DFT results

According to r2SCAN meta-GGA, Ni2HoB2C in #139 has a ratio of absorption cross-section to particle volume for a small sphere suspended in water at wavelengths of 400 to 700 nm of 17 μm²/μm³ and a ratio of absorption cross-section to particle volume for a small sphere suspended in water at wavelengths of 700 to 1350 nm of 6.8 μm²/μm³. At the r2SCAN meta-GGA level, ordered Ta0.5Nb0.5Mo3 in #38 shows a ratio of absorption cross-section to particle volume for a small sphere suspended in water at wavelengths of 400 to 700 nm of 10 μm²/μm³ and a ratio of absorption cross-section to particle volume for a small sphere suspended in water at wavelengths of 700 to 1350 nm of 3.6 μm²/μm³.